With r²SCAN, we obtain for Mg3Pt2AuGa3 (P-62m, no. 189) a plasma frequency of 5.35 eV, a rms Fermi velocity of 7.80 ×10⁵ m/s, a resistivity times mean free path of 14.8 ×10⁻¹⁶ Ω m², a lowest plasma frequency of 5.00 eV, a highest plasma frequency of 5.52 eV and a resistivity times mean free path along best axis of 14.6 ×10⁻¹⁶ Ω m².
With r²SCAN, we obtain for VW5Cr4 (P4/mmm) a plasma frequency of 4.75 eV, a rms Fermi velocity of 4.80 ×10⁵ m/s, a resistivity times mean free path of 11.6 ×10⁻¹⁶ Ω m², a lowest plasma frequency of 4.23 eV, a highest plasma frequency of 4.99 eV and a resistivity times mean free path along best axis of 10.8 ×10⁻¹⁶ Ω m².
With r²SCAN, we obtain for TiFe2Ni (P4/mmm, no. 123) a plasma frequency of 4.25 eV, a rms Fermi velocity of 3.23 ×10⁵ m/s, a resistivity times mean free path of 10.3 ×10⁻¹⁶ Ω m², a lowest plasma frequency of 4.16 eV, a highest plasma frequency of 4.29 eV and a resistivity times mean free path along best axis of 10.3 ×10⁻¹⁶ Ω m².
With r²SCAN+rVV10, we obtain for Sr3Rh2Bi4 (C2/m, no. 12) a plasma frequency of 2.32 eV, a rms Fermi velocity of 3.71 ×10⁵ m/s, a resistivity times mean free path of 36.6 ×10⁻¹⁶ Ω m², a lowest plasma frequency of 1.14 eV, a highest plasma frequency of 3.21 eV and a resistivity times mean free path along best axis of 19.4 ×10⁻¹⁶ Ω m².
With r²SCAN, we obtain for CoP (Cmc2_1, no. 36) a plasma frequency of 1.60 eV, a rms Fermi velocity of 1.64 ×10⁵ m/s, a resistivity times mean free path of 33.7 ×10⁻¹⁶ Ω m², a lowest plasma frequency of 1.19 eV, a highest plasma frequency of 1.89 eV and a resistivity times mean free path along best axis of 24.7 ×10⁻¹⁶ Ω m².
Calculations on Nb4GeC2 (Cmcm, no. 63) with r²SCAN yield a plasma frequency of 3.26 eV, a rms Fermi velocity of 3.88 ×10⁵ m/s, a resistivity times mean free path of 18.7 ×10⁻¹⁶ Ω m², a lowest plasma frequency of 2.88 eV, a highest plasma frequency of 3.62 eV and a resistivity times mean free path along best axis of 15.4 ×10⁻¹⁶ Ω m².
With r²SCAN, we obtain for Ti2MnAl (P4/mmm, no. 123) a plasma frequency of 2.39 eV, a rms Fermi velocity of 3.12 ×10⁵ m/s, a resistivity times mean free path of 30.7 ×10⁻¹⁶ Ω m², a lowest plasma frequency of 2.38 eV, a highest plasma frequency of 2.42 eV and a resistivity times mean free path along best axis of 26.2 ×10⁻¹⁶ Ω m².
With r²SCAN+rVV10, we obtain for NdAuSb2 (P4/nmm) a plasma frequency of 4.79 eV, a rms Fermi velocity of 8.53 ×10⁵ m/s, a resistivity times mean free path of 21.3 ×10⁻¹⁶ Ω m², a lowest plasma frequency of 2.30 eV, a highest plasma frequency of 5.64 eV and a resistivity times mean free path along best axis of 16.2 ×10⁻¹⁶ Ω m².
With r²SCAN, we obtain for CoRhGa2 (Fm-3m, no. 225) a plasma frequency of 4.88 eV, a rms Fermi velocity of 6.85 ×10⁵ m/s and a resistivity times mean free path of 14.6 ×10⁻¹⁶ Ω m².
With r²SCAN+U, we obtain for Rb5Ce2Br12 (C2/m) a plasma frequency of 0.13 eV, a rms Fermi velocity of 0.21 ×10⁵ m/s, a resistivity times mean free path of 696 ×10⁻¹⁶ Ω m², a lowest plasma frequency of 0.01 eV, a highest plasma frequency of 0.22 eV and a resistivity times mean free path along best axis of 275 ×10⁻¹⁶ Ω m².
With r²SCAN, we obtain for Ca2MgZn2 (C2/c) a plasma frequency of 3.98 eV, a rms Fermi velocity of 4.91 ×10⁵ m/s, a resistivity times mean free path of 16.8 ×10⁻¹⁶ Ω m², a lowest plasma frequency of 3.29 eV, a highest plasma frequency of 4.54 eV and a resistivity times mean free path along best axis of 14.3 ×10⁻¹⁶ Ω m².
Calculations on Ag3Au3Zn2 (Cmcm, no. 63) with r²SCAN yield a plasma frequency of 6.58 eV, a rms Fermi velocity of 9.90 ×10⁵ m/s, a resistivity times mean free path of 12.0 ×10⁻¹⁶ Ω m², a lowest plasma frequency of 6.21 eV, a highest plasma frequency of 6.87 eV and a resistivity times mean free path along best axis of 11.0 ×10⁻¹⁶ Ω m².